Calculated properties

strontium gallate (SrGa2O4) [Pnma, No. 62] by DFT (PBEsol) -> volume of the unit cell 306.8 Å³, number of atoms in the cell 28
Na4FeO5 [C2/m, No. 12] by r²SCAN+U -> unit cell volume (Z = 4) 455.6 Å³
Co2MgSi [Immm, No. 71] by SevenNet-l3i5 (machine-learned potential) -> cell volume V (Z = 2) 93.19 Å³
GeHfCSn [R3m, No. 160] by rev-vdW-DF2 -> unit-cell volume (hexagonal axes) 250.6 Å³, number of formula units Z 3